Simulation summary

With DFT (LDA), we obtain for MgCd2Te3 (P3m1) a volume of the conventional unit cell (6 atoms) of 194.6 Å³ and a volume per atom of 32.43 Å³.
With SevenNet-0 (machine-learned potential), we obtain for Y2AlGaO6 (R-3) a volume of the conventional unit cell (hexagonal axes) of 327.7 Å³ and a number of atoms in the cell of 30.
With MACE-MPA-0 (machine-learned potential), we obtain for Pb2SSe (R-3m) a volume of the conventional unit cell (hexagonal axes) of 344.6 Å³, a number of formula units Z of 3 and a volume per atom of 28.72 Å³.
Calculations on ordered CdS0.2Te0.8 (I4/mmm) with DFT-PBE yield a volume of the conventional unit cell of 550.7 Å³ and a number of atoms in the cell of 20.
Calculations on half-Heusler TiPtGe (F-43m) with rSCAN yield a volume of the conventional unit cell of 209.9 Å³ and a number of atoms in the cell of 12.
Calculations on Al4TeSeS2 (P3m1) with optB86b-vdW yield a volume of the conventional unit cell (8 atoms) of 198.4 Å³.
Calculations on InBi2Se4 (Pbam) with SG4 yield a volume of the conventional unit cell of 368.1 Å³ and a number of atoms in the cell of 14.
With DFT-r2SCAN, we obtain for NbV2W7 (P2/m) a volume of the conventional unit cell (Z = 1) of 155.6 Å³.
Calculations on CoPtNi3Al5 (I4mm) with MACE-MPA-0 (machine-learned potential) yield a volume of the conventional unit cell of 497.6 Å³ and a number of atoms in the cell of 40.
Calculations on ordered Cs0.5Li0.5H (R3m) with MACE-MPA-0 (machine-learned potential) yield a volume of the conventional unit cell (hexagonal axes) of 225.0 Å³ and a number of atoms in the cell of 12.
With DFT-r2SCAN, we obtain for CaCuAs (P63/mmc) a volume of the conventional unit cell of 118.9 Å³ and a number of atoms in the cell of 6.
With DFT-r2SCAN, we obtain for Ge3Se4 (C2/m) a volume of the conventional unit cell (Z = 2) of 322.3 Å³.
With DFT-r2SCAN, we obtain for Fe13Cu2Si4 (R-3m) a volume of the conventional unit cell (hexagonal axes) of 645.8 Å³ and a number of formula units Z of 3.
Calculations on CsMnBr2Cl (P4/mmm) with r2SCAN+U+rVV10 yield a volume of the conventional unit cell (5 atoms) of 147.7 Å³.
With PET-OMat-S (machine-learned potential), we obtain for Ti2Fe2RhPtAl2 (P-4m2) a volume of the conventional unit cell of 108.2 Å³, a number of formula units Z of 1 and a volume per atom of 13.52 Å³.
Calculations on Li2HgBi (Fm-3m) with r2SCAN+rVV10 yield a volume of the conventional unit cell (Z = 4) of 321.4 Å³ and a volume per atom of 20.09 Å³.